First-principles data

- Mg$_{8}$Rh$_{4}$B in Fd$\bar{3}$m: r2SCAN room-temperature resistivity 31.0 uOhm cm
- CdZn5S6 in R3m: Stillinger-Weber (force field) cell volume per atom 20.6 Å³/atom
- Ba$_{4}$Zr$_{3}$TiO$_{12}$(100) in P4/mmm, top layer Ba$_{4}$O$_{4}$, then Zr$_{3}$TiO$_{8}$, from the bulk band edges: HSE06 surface IP 4.34 eV
- MgZn$_{5}$ in P6/mmm: r2SCAN plasma frequency ω$_{p}$ 7.32 eV, root-mean-square Fermi velocity 10.2 ×10⁵ m/s, ρλ 10.3 ×10⁻¹⁶ Ω m², ħω_p,min 7.24 eV, ω$_{p}$,max 7.49 eV, electrical resistivity times electron mean free path (ρ·λ) for transport along the best axis 9.94 ×10⁻¹⁶ Ω m²
- KTlCa$_{2}$Br$_{6}$ in R3: PET-OMAD-S (machine-learned potential) compression modulus 21 GPa
- A15 V$_{3}$Ni, substitutional In on the Ni site, 1 in every 8 substituted: r2SCAN density of electronic states g(E) within roughly 0.4 eV on either side of the Fermi level 1.267 states/eV per atom
- LuNb$_{2}$Al$_{4}$ in I4/mmm, (001) plane strained biaxially by +2%: HSE06 theoretical band gap 0.00 eV
- Cu$_{2}$MnSiS$_{4}$ in Pmn2$_{1}$: r2SCAN band center ε_3p − E$_{VBM}$ of occupied S states -4.21 eV
- Sc5TiP6 in C2/m: r2SCAN CIE 1976 lightness 71, CIE 1976 a* coordinate -1, CIE b* 1, C*$_{ab}$ 2
- Na$_{2}$Li$_{2}$PtO$_{4}$ in C2/m: HSE06 theoretical lowest direct bandgap 3.507 eV
- magnesium heptaboride (010) covered by ScPd$_{3}$(100): r²SCAN+rVV10 shortest interfacial contact distance 2.14 angstrom, interface dipole potential step ΔV 1.07 eV
- BaTiAs$_{2}$O$_{8}$ in P$\bar{3}$, (0001) plane strained biaxially by +1.5%: HSE06 cell volume per atom 14.9 Å³/atom
- Mn$_{2}$PS$_{6}$ in P$\bar{3}$1m: r²SCAN+rVV10 AFM–PM transition temperature T$_{N}$ 479 K, T$_{MF}$ 855 K, Curie-Weiss temperature θ$_{CW}$ 855 K, energy span of the magnon dispersion 290 meV
- C18H10F3NO6S4 in P-1, at 2 GPa: LDA theoretical lowest direct bandgap 0.841 eV
- In$_{4}$AlP$_{4}$Sb in Imm2, +1.5% axial strain in the [010] direction: HSE06 lowest optical phonon frequency at Γ (imaginary shown as negative) 42.19 1/cm
- Ni$_{4}$Ag in I4/m: SevenNet-l3i5 (machine-learned potential) C$_{44}$ 86.87 GPa, ν (Hill average) 0.355, speed of sound (longitudinal, polycrystalline) 5.306 km s⁻¹, transverse wave speed c$_{T}$ in a polycrystalline solid 2.513 km s⁻¹, elastic-constant Debye temperature T$_{D}$ 365.5 K